DFT results

Task: estimate the r²SCAN result for Ti2V3Ru [P63/mmc].
Answer: shear modulus 74.7 GPa, Young's modulus 198 GPa, Poisson ratio 0.32, density 6.56 g/cm³, hydrostatic bulk modulus 188 GPa and universal anisotropy index 0.06

Task: estimate the r²SCAN result for MgTeO4 [P2_1/c].
Answer: electrons per atom (filled shells, Te 5s) 0.7, band centre from the valence band top (filled shells, Te 5s) -9.93 eV, electrons per atom (filled shells, Te 5p) 1.3, band centre from the valence band top (filled shells, Te 5p) -5.90 eV, electrons per atom (filled shells, O 2p) 5.1 and band centre from the valence band top (filled shells, O 2p) -2.72 eV

Task: estimate the r²SCAN result for HfZrMo2 [Fm-3m].
Answer: shear modulus 26 GPa and Young's modulus 73 GPa

Q: What does r2SCAN with HSE06 band edges give for Ti3Pt5/Si(100) (remark: this method failed its lab check)?
A: The electron barrier is 0.50 eV and the hole barrier is 0.62 eV.

Q: What does r²SCAN give for NbO(AsO4) [P4/n]?
A: The electron mass (in the ab plane) is 0.57 m_e and the electron mass (along c) is 6.0 m_e.

Task: estimate the vdW-DF-cx result for ScIn3S6 [R-3].
Answer: mean electron mass 0.15 m_e

Task: estimate the r2SCAN+rVV10 result for Cs2LiEuBr6 [Fm-3m].
Answer: elastic constant (C11) 36.3 GPa, elastic constant (C12) 14.3 GPa and elastic constant (C44) 10.8 GPa

Q: What does r2SCAN with HSE06 band edges give for Os/Cd2SeTe(001) (remark: this method failed a lab check: a barrier's change between two contacts on one III–V crystal; this method failed a lab check: a barrier's change between two nitrides or other such compounds on Si or Ge)?
A: The electron barrier is 0.131 eV and the hole barrier is 0.966 eV.

Task: estimate the HSE result for the (11-20) surface of TiAgIn [P63/mmc] (4.6 Å film).
Answer: work function 4.33 eV

Task: estimate the r²SCAN result for Ti2MoTe4 [C2/m].
Answer: shear modulus 38 GPa and Young's modulus 93 GPa

Task: estimate the r²SCAN result for β-beryllium monoxide.
Answer: distance to the next valence band 0.03 eV

Q: What does r²SCAN give for the (10-11) surface of BaAg6F12 [R-3m] (ending in Ag (out of AgF2) over 2 F (out of AgF2) and 2 F)?
A: The work function is 6.94 eV.

Task: estimate the r²SCAN result for clinopyroxene zinc metasilicate.
Answer: band gap's slope at 300 K (by thermal expansion) -0.08 meV/K, band gap's zero point shift (by thermal expansion) -18 meV and band gap's shift at 300 K (by thermal expansion) -36 meV

Task: estimate the r2SCAN with HSE06 band edges result for amorphous HfO2 with an AgCu metal gate (remark: a learned potential made the glass; doubtful).
Answer: hole barrier 3.934 eV

Q: What does HSE give for LaWB4 [Pbam]?
A: The calculated band gap is 0.42 eV.

Task: estimate the r²SCAN result for Zr2V2C3 [C2/m].
Answer: net moment 0.00 μB/atom

Q: What does r²SCAN give for SrAg4F12 [Im-3m]?
A: The net moment is 0.00 μB/atom.

Q: What does HSE give for the Y_Ba^0 defect (site 1 of 2) in Ba3YSb2O9 [P-3m1] (30-atom supercell, elemental reference states) (remark: doubtful: it includes the strain energy of another functional's geometry)?
A: The defect formation energy is 2.03 eV.

Task: estimate the r2SCAN+rVV10 result for CsKAu4P2 [I-4m2].
Answer: hole mass (in the ab plane) 0.36 m_e and hole mass (along c) 1.9 m_e

Q: What does rVV10 give for HfTiSe2Te2 [P3m1] (same cell size and shape as HfZrSe2Te2)?
A: The lowest optical phonon at the zone centre (negative if imaginary) is 18.57 cm⁻¹.

Q: What does r²SCAN give for BaCuRuO5 [P-1]?
A: The shear modulus is 39.9 GPa, the Young's modulus is 102 GPa, the Poisson ratio is 0.28, the density is 6.12 g/cm³, the hydrostatic bulk modulus is 64.9 GPa and the universal anisotropy index is 4.7.

Q: What does r²SCAN give for LiCdPaS4 [Imma]?
A: The volume is 23.9 Å³/atom.

Q: What does r²SCAN give for LaTa5N4 [C2/m]?
A: The energy of formation is -1.16 eV/atom.

Task: estimate the GGA-PBEsol result for AlW2C2 [Immm].
Answer: lowest optical phonon at the zone centre (negative if imaginary) 121.1 cm⁻¹